Computed values

r²SCAN run on Ca2PdZn4Ge3 [#115] finished: (ρλ)_max (worst transport axis) = 39.5 ×10⁻¹⁶ Ω m²
HSE run on MgPt7Ge2Bi2 [#69], Al substituting for Ge, 1 in 4 finished: density of states within about 0.4 eV of the Fermi energy = 0.409 states/eV per atom
r²SCAN run on Sc4Cu2AgGa [R-3m] finished: interband imaginary permittivity ε″ at 0.5 eV = 36, interband imaginary permittivity ε″ at 0.75 eV = 14, interband imaginary permittivity ε″ at 1 eV = 9.9, interband imaginary permittivity ε″ at 1.25 eV = 10, interband imaginary permittivity ε″ at 1.5 eV = 11, interband imaginary permittivity ε″ at 2 eV = 11
r²SCAN+rVV10 run on C9H6DyN3O7 [#2] finished: nearest-neighbour bond length d(Dy–O) = 2.30 Å
r²SCAN+rVV10 run on C4H6FO6Tb [#12] (remark: 4f levels left out) finished: exfoliation energy = 39.2 meV/Å², energy per atom required to isolate a layer from the bulk = 48 meV per atom, ionization potential of the 2D sheet = 6.87 eV, monolayer electron affinity = 1.59 eV
r²SCAN run on Zr2Rh2Ge [#15] finished: Ge 4p orbital occupancy per atom = 3.0, occupied Ge 4p band center relative to the Fermi level = -3.52 eV
r²SCAN run on ScZr [C2/m] finished: mean atomic volume = 23.9 Å³ per atom
r²SCAN run on Ni3Pt2Sn4 [#156] finished: bulk elastic modulus = 140 GPa
r²SCAN-L run on Al4SiC4 [P63mc], -2% biaxial strain in the (0001) plane finished: average electron effective mass = 0.35 m_0
isotropic Eliashberg theory in r²SCAN run on V3BN [#62] finished: superconducting critical temperature T_c (isotropic Migdal–Eliashberg, r2SCAN, with any spin–orbit coupling correction) = 4.5 K
r²SCAN run on LiInP2O7 [P21] (remark: signs depend on the cell's orientation) finished: electro-optical coefficient r52 = -0.09 pm/V, electro-optical coefficient r41 = 0.01 pm/V
r²SCAN shifted to the HSE06 gap run on BaInF5 [#19] finished: n (E ∥ a, λ = 589 nm) = 1.57, b-axis refractive index at 589 nm = 1.57, c-axis refractive index at 589 nm = 1.59